At the vdW-DF-cx level, rhombohedral B4C2Sn (space group R3m, rhombohedral) shows a unit-cell volume (hexagonal axes) of 199.2 Å³ and a number of atoms in the cell of 21.
At the LDA level, ScZn2Ga (space group P4/mmm) shows a cell volume (4 atoms) of 61.96 Å³ and a volume per atom of 15.49 Å³.
At the r2SCAN level, Ag2HfSiO5 (space group Pm) shows a volume of the unit cell (72 atoms) of 948.2 Å³.
At the r2SCAN+rVV10 level, monoclinic Cd2Sn2SbP3 (space group C2, monoclinic) shows a volume of the conventional unit cell of 436.0 Å³ and a number of formula units Z of 2.
At the HSE06 level, cubic Sc6Al2NO (space group Fm-3m, cubic) shows a volume of the unit cell of 673.2 Å³ and a number of formula units Z of 4.
According to PBEsol, orthorhombic Au3Ag3Bi2 (space group Pmm2, orthorhombic) has a unit-cell volume of 163.1 Å³, a number of formula units Z of 1 and a volume per atom of 20.38 Å³.
At the PET-OMAD-S (machine-learned potential) level, cubic TaAg3 (space group Pm-3m, cubic) shows a volume of the unit cell of 67.86 Å³ and a number of atoms in the cell of 4.
According to r2SCAN, CuAu-ordered Ga2SbAs (space group P-4m2, tetragonal) has a cell volume of 102.9 Å³ and a number of atoms in the cell of 4.
At the r2SCAN+SOC level, hexagonal ZrMoC2 (space group P63/mmc, hexagonal) shows a unit cell volume (Z = 2) of 91.38 Å³.
At the mBEEF level, pyrite TiO2 shows a unit-cell volume of 115.1 Å³ and a number of formula units Z of 4.
According to PET-OMat-S (machine-learned potential), monoclinic Mg4Ag2Au4InHg (space group P2/m, monoclinic) has a volume of the conventional unit cell of 226.8 Å³, a number of formula units Z of 1 and a volume per atom of 18.90 Å³.
According to MACE-MPA-0 (machine-learned potential), tetragonal TlInBi2 (space group P4/mmm, tetragonal) has a volume of the unit cell of 124.3 Å³ and a number of atoms in the cell of 4.
At the WC level, rhombohedral NaLi2BiBr6 (space group R3, rhombohedral) shows a volume of the conventional unit cell (hexagonal axes) of 836.8 Å³ and a number of atoms in the cell of 30.
At the r2SCAN+SOC level, chalcopyrite MgSiP2 (space group I-42d) shows a volume of the conventional unit cell of 333.7 Å³, a number of atoms in the cell of 16 and a volume per atom of 20.86 Å³.
At the r2SCAN+rVV10 level, monoclinic Sr3PdGe3 (space group C2/m, monoclinic) shows a conventional cell volume (28 atoms) of 734.7 Å³.
At the rev-vdW-DF2 level, rhombohedral Ge3Si (space group R-3m, rhombohedral) shows a volume of the unit cell (hexagonal axes, 24 atoms) of 552.6 Å³.
According to r2SCAN, tetragonal FeNi2 (space group P4/mmm, tetragonal) has a volume of the conventional unit cell (Z = 4) of 131.2 Å³ and a volume per atom of 10.93 Å³.
At the HSE06 level, rhombohedral Cu5Ge (space group R32, rhombohedral) shows a unit cell volume (hexagonal axes) of 223.6 Å³ and a number of atoms in the cell of 18.
At the MACE-MPA-0 (machine-learned potential) level, tetragonal CaCo2SiSn (space group I4mm, tetragonal) shows a volume of the conventional unit cell (10 atoms) of 171.5 Å³ and a volume per atom of 17.15 Å³.
At the PBE level, tetragonal NbRuNiSi2 (space group I-4m2, tetragonal) shows a conventional cell volume of 140.4 Å³ and a number of atoms in the cell of 10.
At the optB88-vdW level, trigonal In2Al4AsSb5 (space group P3m1, trigonal) shows a unit-cell volume of 375.4 Å³ and a number of formula units Z of 1.
At the HSE06 level, orthorhombic Sc8C2Bi3Pb (space group Amm2, orthorhombic) shows a unit cell volume (Z = 2) of 606.5 Å³.
According to optB86b-vdW, orthorhombic Na2PdSe2 (space group Cmc21, orthorhombic) has a volume of the conventional unit cell (20 atoms) of 448.4 Å³.
At the PET-OMAD-S (machine-learned potential) level, rhombohedral TaCu (space group R-3m, rhombohedral) shows a unit cell volume (hexagonal axes, Z = 3) of 89.98 Å³.
According to PBEsol, KHS (space group R3m) has a unit cell volume (hexagonal axes, 9 atoms) of 201.0 Å³.
According to MACE-MPA-0+D3(BJ) (machine-learned potential), monoclinic Mg3ZnO4 (space group C2/m, monoclinic) has a conventional cell volume of 151.5 Å³ and a number of formula units Z of 2.
At the HSE06 level, Ba2SrAlO (space group P4/mmm) shows a unit cell volume (Z = 1) of 155.8 Å³ and a volume per atom of 31.17 Å³.
At the r2SCAN+rVV10 level, tetragonal LiHg2GaTe4 (space group I-4, tetragonal) shows a conventional cell volume (Z = 2) of 509.1 Å³.
According to LDA, rhombohedral Li7Ag2N3 (space group R-3m, rhombohedral) has a conventional cell volume (hexagonal axes, 36 atoms) of 400.2 Å³ and a volume per atom of 11.12 Å³.
At the rMS-RPBEl level, hexagonal InAl2C (space group P63/mmc, hexagonal) shows a unit-cell volume (8 atoms) of 119.7 Å³ and a volume per atom of 14.97 Å³.
At the r2SCAN level, tetragonal U2Co2In (space group P4/mbm, tetragonal) shows a unit-cell volume of 187.5 Å³ and a number of formula units Z of 2.
At the PBEsol level, Zn2Cd2SeTe3 (space group Amm2) shows a unit cell volume of 470.8 Å³, a number of formula units Z of 2 and a volume per atom of 29.43 Å³.